Computed values

AgCuGa2Se4 in I-4 by DD-r2SCANH with spin-orbit coupling -> minimum direct energy gap less the fundamental gap with the dielectric-dependent hybrid DD-r²SCANH 0.00 eV
tetragonal CsSrBi in P4/nmm, #129 by DD-r2SCANH with spin-orbit coupling -> minimum direct energy gap less the fundamental gap with the dielectric-dependent hybrid DD-r²SCANH 0.00 eV
orthorhombic Ta2O5 in Pmmn, #59 by DD-r2SCANH with spin-orbit coupling -> minimum direct energy gap less the fundamental gap with the dielectric-dependent hybrid DD-r²SCANH 0.63 eV
triclinic Mo2O5(SO4) in P-1, #2 by DD-r2SCANH with spin-orbit coupling -> minimum direct energy gap less the fundamental gap with the dielectric-dependent hybrid DD-r²SCANH 0.02 eV